Calculated properties

tungsten sulfide selenide [R3m] (carriers: electrons) was studied in a thermal average over PBEsol's bands (fitted to HSE06's, with spin-orbit coupling), where its n-type conductivity effective mass from HSE06 bands equals 0.536 m₀.